Computed values

| Formula | Symmetry | Functional | Result |
|---|---|---|---|
| Mg4Pt5Sb4 | R3m | r²SCAN | theoretical electronic band gap Eg with SOC included 0.00 eV |
| FeRh2Ir9 | P4/mmm | r²SCAN | elastic stiffness constant C11 540 GPa; elastic stiffness constant C12 244 GPa; elastic stiffness constant C13 234 GPa; elastic stiffness constant C33 529 GPa; elastic stiffness constant C44 241 GPa; elastic stiffness constant C66 245 GPa |
| Ca3IrAl3Ge2 | P-62m | r²SCAN | R(450 nm) 47 %; R(550 nm) 49 %; R(633 nm) 46 %; R(650 nm) 46 % |
| trigonal SiO2(01-11)/hexagonal BN(0001) | - | r²SCAN+rVV10 | shortest film–substrate distance 1.47 Å |